DFT results

* Ca₄AgSnN₂ (Amm2): r²SCAN calculated band gap including spin-orbit coupling 0.00 eV
* MgZrCoPt (F4̄3m): r²SCAN calculated band gap including spin-orbit coupling 0.00 eV
* Rb₂U₂SnSe₆ (C2/m): r2SCAN+rVV10 calculated band gap including spin-orbit coupling 0.12 eV
* Rb₃K₄LiCl₈ (C2/m): HSE calculated band gap including spin-orbit coupling 6.24 eV
* HfCuAl2 (Cmcm): r²SCAN calculated band gap including spin-orbit coupling 0.00 eV
* Au₉Ga₂Bi (P6/mmm): HSE calculated band gap including spin-orbit coupling 0.00 eV
* TiAu3Al2 (P63/mmc): r²SCAN calculated band gap including spin-orbit coupling 0.00 eV
* Ba₃Sb₂O₇ (I4/mmm): HSE calculated band gap including spin-orbit coupling 0.00 eV
* U₃PuN₄ (Cmmm): r²SCAN calculated band gap including spin-orbit coupling 0.00 eV
* Bi₂Ta₆O₁₉ (P6₃/mcm): HSE calculated band gap including spin-orbit coupling 0.00 eV
* FeIr₂Pt (C2/m): r²SCAN calculated band gap including spin-orbit coupling 0.00 eV
* La₃Ta₀.₂Sb₀.₈O₇ (Cmcm), substitutionally disordered alloy: HSE calculated band gap including spin-orbit coupling 4.82 eV, calculated smallest valence-to-conduction band separation at the same k-point 5.26 eV, calculated band gap bowing parameter -0.72 eV, bowing parameter b (with SOC) -0.77 eV
* SrTa4S8 (P-1): HSE calculated band gap including spin-orbit coupling 0.00 eV
* BaIr₂ (P6/mmm): r²SCAN calculated band gap including spin-orbit coupling 0.00 eV
* CaIrZnAl (Amm2): r²SCAN calculated band gap including spin-orbit coupling 0.00 eV
* Ca₂RuPtN (P4/mmm): r²SCAN calculated band gap including spin-orbit coupling 0.00 eV
* AuTeSe (P2/c): HSE calculated band gap including spin-orbit coupling 0.00 eV
* Rb₂Mn₂US₆ (C2/m): r2SCAN+rVV10 calculated band gap including spin-orbit coupling 0.00 eV
* HfFe₃Ge₂ (P6₃/mmc): r²SCAN calculated band gap including spin-orbit coupling 0.00 eV
* YZr₂Sn (Cmcm): r²SCAN calculated band gap including spin-orbit coupling 0.00 eV
* TlMgFe2Cl8 (P-1): r2SCAN+U+rVV10 calculated band gap including spin-orbit coupling 0.00 eV
* UWC2 (Pnma): r²SCAN calculated band gap including spin-orbit coupling 0.00 eV
* Cu₂Au₅Si (Cmcm): r²SCAN calculated band gap including spin-orbit coupling 0.00 eV
* Cu₂GeTe₂Se (Imm2): HSE calculated band gap including spin-orbit coupling 0.00 eV